Computed values

formula  symmetry  theory  result
tetragonal CaYSn6  No. 123  r²SCAN  electric field gradient (EFG) V_zz at calcium nuclei 0.42 ×10²¹ V/m²; EFG asymmetry (Ca) 0.00; Ca quadrupolar coupling magnitude 0.416 MHz; highest-frequency Ca NQR line 0.089 MHz; electric field gradient (EFG) V_zz at yttrium nuclei -0.85 ×10²¹ V/m²; EFG asymmetry (Y) 0.00
rhombohedral Rb2Zn3BeF12  No. 166  r²SCAN  electric field gradient (EFG) V_zz at rubidium nuclei -0.10 ×10²¹ V/m²; EFG asymmetry (Rb) 0.00; Rb quadrupolar coupling magnitude 0.319 MHz; highest-frequency Rb NQR line 0.160 MHz; electric field gradient (EFG) V_zz at zinc nuclei 1.37 ×10²¹ V/m²; EFG asymmetry (Zn) 0.50
trigonal Mg2CdAs2  No. 156  r²SCAN  electric field gradient (EFG) V_zz at cadmium nuclei 0.95 ×10²¹ V/m²; EFG asymmetry (Cd) 0.00
rhombohedral GaTi4Se8  No. 166  r²SCAN  electric field gradient (EFG) V_zz at gallium nuclei -0.73 ×10²¹ V/m²; EFG asymmetry (Ga) 0.00; Ga quadrupolar coupling magnitude 3.02 MHz; highest-frequency Ga NQR line 1.51 MHz
Sc2MgHf  R-3m  r²SCAN  electric field gradient (EFG) V_zz at hafnium nuclei 15.4 ×10²¹ V/m²; EFG asymmetry (Hf) 0.00
orthorhombic NdRh3Si2  No. 74  r²SCAN  electric field gradient (EFG) V_zz at silicon nuclei -3.32 ×10²¹ V/m²; EFG asymmetry (Si) 0.75
tetragonal Ca4CuIn3  No. 123  r²SCAN  electric field gradient (EFG) V_zz at copper nuclei -0.55 ×10²¹ V/m²; EFG asymmetry (Cu) 0.00; Cu quadrupolar coupling magnitude 2.95 MHz; highest-frequency Cu NQR line 1.47 MHz
La3Zn2Ga  P4/mmm  r²SCAN  electric field gradient (EFG) V_zz at zinc nuclei 0.28 ×10²¹ V/m²; EFG asymmetry (Zn) 0.00; Zn quadrupolar coupling magnitude 0.831 MHz; highest-frequency Zn NQR line 0.249 MHz; electric field gradient (EFG) V_zz at gallium nuclei -3.80 ×10²¹ V/m²; EFG asymmetry (Ga) 0.00
MgPt2AuO6  Cmmm  r²SCAN  electric field gradient (EFG) V_zz at magnesium nuclei 1.76 ×10²¹ V/m²; EFG asymmetry (Mg) 0.24; Mg quadrupolar coupling magnitude 8.46 MHz; highest-frequency Mg NQR line 2.51 MHz
orthorhombic CsPuSF2  No. 63  r²SCAN  electric field gradient (EFG) V_zz at cesium nuclei 6.59 ×10²¹ V/m²; EFG asymmetry (Cs) 0.47; Cs quadrupolar coupling magnitude 0.547 MHz; highest-frequency Cs NQR line 0.114 MHz; electric field gradient (EFG) V_zz at sulfur nuclei -1.82 ×10²¹ V/m²
orthorhombic CrGeON  No. 26  r²SCAN  electric field gradient (EFG) V_zz at chromium nuclei -12.3 ×10²¹ V/m²; EFG asymmetry (Cr) 0.21; Cr quadrupolar coupling magnitude 44.6 MHz; highest-frequency Cr NQR line 22.4 MHz; electric field gradient (EFG) V_zz at germanium nuclei -6.44 ×10²¹ V/m²; EFG asymmetry (Ge) 0.63
cubic Ag7Se  No. 225  r²SCAN  electric field gradient (EFG) V_zz at selenium nuclei 0.00 ×10²¹ V/m²
Ba2Sr3As3  P63/mcm  r²SCAN+rVV10  electric field gradient (EFG) V_zz at barium nuclei 5.02 ×10²¹ V/m²; EFG asymmetry (Ba) 0.00; Ba quadrupolar coupling magnitude 28.6 MHz; highest-frequency Ba NQR line 14.3 MHz; electric field gradient (EFG) V_zz at strontium nuclei -7.62 ×10²¹ V/m²; EFG asymmetry (Sr) 0.63
Ba3CoMn2O9  C2/m  r²SCAN+U  electric field gradient (EFG) V_zz at cobalt nuclei -13.4 ×10²¹ V/m²; EFG asymmetry (Co) 0.63; Co quadrupolar coupling magnitude 136 MHz; highest-frequency Co NQR line 28.0 MHz; electric field gradient (EFG) V_zz at manganese nuclei -0.52 ×10²¹ V/m²; EFG asymmetry (Mn) 0.43
tetragonal PtCuAl4  No. 123  r²SCAN  electric field gradient (EFG) V_zz at aluminum nuclei 0.44 ×10²¹ V/m²; EFG asymmetry (Al) 0.65
Cu3GeF8  C222  r²SCAN+U  electric field gradient (EFG) V_zz at germanium nuclei 2.61 ×10²¹ V/m²; EFG asymmetry (Ge) 0.61; Ge quadrupolar coupling magnitude 12.4 MHz; highest-frequency Ge NQR line 2.00 MHz